{"compound": "MnAl2TiO6", "space_group": "R3", "method": "r2SCAN+U", "ab-plane effective electron mass [mₑ]": 7.6, "electron effective mass along [001] [mₑ]": 23}
{"compound": "rhombohedral Rb3GeF7", "space_group": "R-3m", "method": "DFT (r2SCAN)", "ab-plane effective electron mass [mₑ]": 0.58, "electron effective mass along [001] [mₑ]": 0.59}
{"compound": "monoclinic BaLa2Ge2S8", "space_group": "Cc", "method": "r2SCAN+rVV10", "electron effective mass in a direction tilted 4 degrees from the perpendicular to the ab plane [mₑ]": 0.74, "me* along b [mₑ]": 2.9, "electron m* at 4° relative to the a axis [mₑ]": 3.5}
{"compound": "rhombohedral BaCa2(AsO4)2", "space_group": "R-3", "method": "DFT (r2SCAN)", "ab-plane effective electron mass [mₑ]": 0.47, "electron effective mass along [001] [mₑ]": 0.46}
{"compound": "monoclinic K2HfCl8", "space_group": "C2/m", "method": "r2SCAN+rVV10", "me* at 12° from the (100) plane normal [mₑ]": 0.97}
{"compound": "chalcopyrite cadmium germanium arsenide", "space_group": "I-42d", "method": "r2SCAN+rVV10", "ab-plane effective electron mass [mₑ]": 0.036, "electron effective mass along [001] [mₑ]": 0.021, "experimental value": "electron mass 0.035 m_e (chalcopyrite, 300 K)"}
{"compound": "CsHgSbCl6", "space_group": "P312", "method": "r2SCAN+rVV10", "ab-plane effective electron mass [mₑ]": 1.4, "electron effective mass along [001] [mₑ]": 1.5}
{"compound": "Mg2B2O5", "space_group": "P21/c", "method": "DFT (r2SCAN)", "me* along b [mₑ]": 0.39, "effective mass mn* for electrons 11° away from [10−1] [mₑ]": 0.52, "effective mass mn* for electrons 7° away from [101] [mₑ]": 0.60}
{"compound": "monoclinic RbCu2(SO4)2(OH)·H2O", "space_group": "Cm", "method": "DFT (r2SCAN)", "me* along b [mₑ]": 17}
{"compound": "trigonal Cu2Pt(NH3)2(CN)6", "space_group": "P-3m1", "method": "r2SCAN+rVV10", "ab-plane effective electron mass [mₑ]": 6.8, "electron effective mass along [001] [mₑ]": 6.9}
{"compound": "monoclinic Cs2RbPaS4", "space_group": "P2/m", "method": "r2SCAN+rVV10", "me* along b [mₑ]": 2.7, "conduction-band effective mass along the [101] axis [mₑ]": 12}
{"compound": "Ruddlesden-Popper Sr3Fe2O6", "space_group": "I4/mmm", "method": "r2SCAN+U", "ab-plane effective electron mass [mₑ]": 1.2, "electron effective mass along [001] [mₑ]": 1.5}